Mo2ReP3 [#189]
functional: r2SCAN
magnetic moment: 0.00 μB per atom